[r²SCAN] CaNi4Au8 (I4/mmm): nearest neighbours (Ni–Au) = 2.61 Å, nearest neighbours (Ni–Ni) = 2.61 Å, nearest neighbours (Ca–Au) = 2.99 Å
[r²SCAN+rVV10 with HSE06 band edges] Pt (001) in contact with LiGaO2 (010): electron barrier = 2.08 eV
[r²SCAN+U] Ba3Fe2ZrO8 (P-3m1): volume = 16.0 Å³ per atom
[r²SCAN+rVV10] Sr4In8O15N (Pm): largest spin moment on one atom = 0.572 μB